{"compound": "Bi2Cu4O5", "space_group": "No. 5", "method": "r2SCAN", "magnetic moment per formula unit [μB]": 0.00}
{"compound": "FSn", "space_group": "No. 166", "method": "vdW-DF-cx", "magnetic moment [μB per formula unit]": 0.00}
{"compound": "iron(II) sulphate", "space_group": "No. 31", "method": "PBEsol", "remark": "not the ground state", "magnetic moment [μB/formula unit]": 4.00}
{"compound": "brownmillerite-type AlCa2MnO5", "method": "r2SCAN+U", "magnetic moment [μB/formula unit]": 4.00}
{"compound": "AgAsGe2P2", "space_group": "No. 36", "method": "HSE06+D3", "total magnetic moment [μB/formula unit]": 0.00}
{"compound": "K2BiTaO6", "space_group": "R-3m", "method": "r2SCAN", "magnetic moment [μB per formula unit]": 0.00}
{"compound": "ClRhS", "space_group": "No. 156", "method": "r2SCAN", "total spin moment [μB per formula unit]": 0.00}
{"compound": "BaCu4O4", "space_group": "P4/nbm", "method": "r2SCAN", "remark": "the magnetic order is undecided", "total magnetic moment per formula unit [μB]": 2.00}
{"compound": "N2ThTi", "space_group": "No. 59", "method": "r2SCAN", "magnetic moment [μB/formula unit]": 0.00}
{"compound": "BaBiBS4", "space_group": "C2/m", "method": "PBE", "magnetic moment per formula unit [μB]": 0.00}
{"compound": "vanadium(II) oxide", "space_group": "No. 119", "method": "PBEsol", "magnetic moment [μB per formula unit]": 0.00}
{"compound": "LiO4SbZn", "space_group": "No. 74", "method": "r2SCAN", "total magnetic moment [μB per formula unit]": 0.00}
{"compound": "La6MoO12", "space_group": "No. 148", "method": "HSE06", "net moment per formula unit [μB]": 0.00}
{"compound": "Li2MnCrO4", "space_group": "C2/c", "method": "PBE+U", "total spin moment [μB per formula unit]": 0.00}
{"compound": "MgMo2O4", "space_group": "No. 227", "method": "r2SCAN", "magnetic moment [μB/formula unit]": 0.00}
{"compound": "calcium pentafluoroaluminate", "space_group": "No. 20", "method": "PBE", "total magnetic moment [μB per formula unit]": 0.00}
{"compound": "Br4PdPt", "space_group": "No. 15", "method": "r2SCAN+rVV10", "net magnetic moment [μB per formula unit]": 0.00}
{"compound": "AgO6PU", "space_group": "No. 129", "method": "r2SCAN", "net magnetic moment per formula unit [μB]": 0.00}
{"compound": "Ba2LaO6Ru", "space_group": "No. 148", "method": "MGGAC", "remark": "other calculations of this phase find no net moment", "magnetic moment per formula unit [μB]": 3.00}
{"compound": "FSiY", "space_group": "No. 129", "method": "r2SCAN", "total spin moment per formula unit [μB]": 0.00}
{"compound": "Cl6CsK2Y", "space_group": "No. 225", "method": "r2SCAN+rVV10", "magnetic moment [μB per formula unit]": 0.00}
{"compound": "CaMnZn", "space_group": "No. 129", "method": "PBEsol", "remark": "another spin order may be lower", "total magnetic moment [μB per formula unit]": 2.98}
{"compound": "CdMg2MoO6", "space_group": "No. 146", "method": "r2SCAN", "net moment [μB per formula unit]": 0.00}
{"compound": "MnRuSi2Y", "space_group": "No. 119", "method": "r2SCAN+rVV10", "total magnetic moment [μB per formula unit]": 2.79}
{"compound": "C2CrTi3", "space_group": "No. 194", "method": "r2SCAN", "remark": "another spin order may be lower", "net moment per formula unit [μB]": 1.91}
{"compound": "Al7Cu16Nd6", "space_group": "No. 225", "method": "r2SCAN", "remark": "4f moments left out", "magnetic moment per formula unit [μB]": 0.00}
{"compound": "BC57CdCs7", "space_group": "No. 6", "method": "r2SCAN", "net magnetic moment [μB per formula unit]": 0.00}
{"compound": "Ni2Pt3Th", "space_group": "No. 44", "method": "r2SCAN", "total spin moment [μB/formula unit]": 0.00}
{"compound": "Co3LuP2", "space_group": "No. 191", "method": "r2SCAN", "net magnetic moment per formula unit [μB]": 0.29}
{"compound": "HgGa4P4Se", "space_group": "R3m", "method": "r2SCAN", "net moment [μB per formula unit]": 0.00}
{"compound": "InPS2Si", "space_group": "No. 156", "method": "r2SCAN+rVV10", "magnetic moment [μB/formula unit]": 0.00}
{"compound": "Br2GeI2Rb2", "space_group": "No. 139", "method": "r2SCAN+rVV10", "total spin moment [μB per formula unit]": 0.00}